According to DFT-HSE06, Y₂NiCu (Amm2) has a unit cell volume of 167.9 Å³ and a number of formula units Z of 2.
According to PET-OMAD-S (machine-learned potential), HfZr₃CN₃ (Amm2) has a unit cell volume of 190.5 Å³, a number of formula units Z of 2 and a volume per atom of 11.91 Å³.
At the vdW-DF-C09 level, Ir₃Ru (Imm2) shows a unit cell volume of 111.9 Å³ and a number of atoms in the cell of 8.
At the r2SCAN+U level, Ba₂NiTaO₆ (Fm3̄m) shows a unit cell volume (40 atoms) of 524.4 Å³ and a volume per atom of 13.11 Å³.
At the rVV10 level, NbMoSe₃Te (Pmn2₁) shows a unit cell volume (Z = 2) of 281.2 Å³.
According to DFT-r2SCAN, K2ZrF6 (C2/c) has a unit cell volume (Z = 4) of 517.3 Å³.
According to DFT-r2SCAN, Pt₃CuAs₈ (R3̄) has a unit cell volume (hexagonal axes, Z = 3) of 649.1 Å³.
According to DFT-r2SCAN, Na₂ZnSnO₄ (P2/m) has a unit cell volume (8 atoms) of 91.28 Å³ and a volume per atom of 11.41 Å³.